monoclinic Sn₃Te₄ (C2/m)
functional: r2SCAN+rVV10
elastic stiffness C44: 6.9 GPa
elastic stiffness C55: 6.1 GPa
elastic stiffness C66: 17.3 GPa
elastic stiffness C15: -3.7 GPa
elastic stiffness C25: 5.1 GPa
elastic stiffness C35: 0.5 GPa

NiAuIn4 (P4/mmm), (101) surface, 7.3 Å film
functional: hybrid DFT (HSE06)
remark: doubtful: it includes the strain energy of another functional's geometry
surface formation energy: 0.78 J/m2

hexagonal Ni₆AlGaSi₄ (P6/mmm)
functional: DFT (r2SCAN)
formation energy from the elements: -0.48 eV/atom

orthorhombic La₂Ru₂Al (Immm)
functional: DFT (r2SCAN)
ε_2 at 3 eV excluding the intraband (Drude) term: 20
ε_2 at 5 eV excluding the intraband (Drude) term: 6.5